[LDA] Fe4IrMnSi2 (P-4m2) (remark: doubtful): MAE (positive for easy axis) = -0.076 meV/atom, MAE density (easy axis if positive) = -1.116 MJ/m³